Calculated properties

With r²SCAN+D3(BJ), we obtain for SSe$_{5}$SnZr$_{2}$ (space group No. 156) a unit cell volume (9 atoms) of 227.9 Å³ and a volume per atom of 25.32 Å³.
With r2SCAN, we obtain for ordered CdSn$_{0.5}$Ge$_{0.5}$N$_{2}$ (space group No. 31) a unit cell volume (16 atoms) of 228.6 Å³.
Calculations on the Ni-Au compound Ni$_{3}$Au$_{4}$ (space group No. 139) with PBEsol yield a unit cell volume of 198.2 Å³, a number of atoms in the cell of 14 and a volume per atom of 14.16 Å³.
Calculations on ordered ZrTe$_{0.75}$S$_{0.25}$ (space group No. 6) with MACE-MPA-0 (machine-learned potential) yield a unit cell volume (8 atoms) of 185.2 Å³.
Calculations on sulvanite-type Cu$_{3}$Se$_{4}$Ta (space group No. 215) with PET-MAD-S 1.6 (machine-learned potential) yield a unit cell volume of 182.6 Å³ and a number of atoms in the cell of 8.
With PBEsol, we obtain for Mg2Ni3PdAl2 (space group I4mm) a unit cell volume (Z = 2) of 212.6 Å³ and a volume per atom of 13.29 Å³.
Calculations on the Gd-Rh-In compound GdRh$_{2}$In (space group No. 139) with HISS yield a unit cell volume of 144.9 Å³ and a number of formula units Z of 2.
Calculations on PbMnCO4 (space group Pnma) with PBE+U yield a unit cell volume of 405.7 Å³, a number of atoms in the cell of 28 and a volume per atom of 14.49 Å³.
Calculations on ORaSeZn (space group No. 63) with r2SCAN yield a unit cell volume of 354.6 Å³ and a number of formula units Z of 4.
Calculations on strontium ytterbium thallium hydride (Sr$_{2}$YbTl$_{2}$H$_{2}$) (space group No. 139) with r2SCAN yield a unit cell volume of 341.7 Å³ and a number of formula units Z of 2.
Calculations on InMg$_{2}$O$_{16}$SbTeZn$_{7}$ (space group No. 20) with HSE06 yield a unit cell volume (Z = 4) of 1277 Å³.
With r2SCAN, we obtain for Am$_{6}$NiS$_{14}$Si$_{2}$ (space group No. 143) a unit cell volume (Z = 1) of 495.7 Å³.
With MACE-MPA-0 (machine-learned potential), we obtain for Hg2Cd3Se4Te (space group Imm2) a unit cell volume of 636.3 Å³ and a number of formula units Z of 2.
With PBEsol, we obtain for N$_{2}$PW$_{3}$ (space group No. 190) a unit cell volume (Z = 2) of 139.7 Å³.
With r²SCAN+rVV10, we obtain for MgIn2SnP4 (space group I-42m) a unit cell volume (Z = 2) of 402.2 Å³.
Calculations on the La-Ce-Sn-Bi compound LaCe$_{2}$Sn$_{3}$Bi$_{6}$ (space group No. 12) with PBEsol yield a unit cell volume of 670.8 Å³ and a number of formula units Z of 2.
Calculations on tantalum bismuth oxide (TaBiO$_{5}$) (space group No. 85) with PBEsol yield a unit cell volume of 194.0 Å³ and a number of atoms in the cell of 14.
With PET-MAD-S 1.6 (machine-learned potential), we obtain for Au3In (space group Pmmn) a unit cell volume of 149.3 Å³, a number of atoms in the cell of 8 and a volume per atom of 18.66 Å³.
Calculations on barium calcium oxide (Ba$_{2}$CaO$_{3}$) (space group No. 71) with PBEsol+D3(BJ) yield a unit cell volume (12 atoms) of 214.7 Å³ and a volume per atom of 17.89 Å³.
With r²SCAN+rVV10, we obtain for UON (space group R-3m) a unit cell volume (hexagonal axes) of 226.4 Å³, a number of atoms in the cell of 18 and a volume per atom of 12.58 Å³.
With r2SCAN, we obtain for YRu3B2 (space group P6/mmm) a unit cell volume (Z = 1) of 78.42 Å³.
Calculations on Al$_{2}$BePo$_{4}$ (space group No. 82) with r²SCAN+rVV10 yield a unit cell volume of 440.4 Å³ and a number of formula units Z of 2.
Calculations on cadmium zinc telluride (Cd$_{5}$Zn$_{3}$Te$_{8}$) (space group No. 8) with Stillinger-Weber (force field) yield a unit cell volume of 1017 Å³ and a number of formula units Z of 2.
With PBE+U, we obtain for CaV4Ag3O12 (space group Im-3) a unit cell volume (40 atoms) of 434.8 Å³.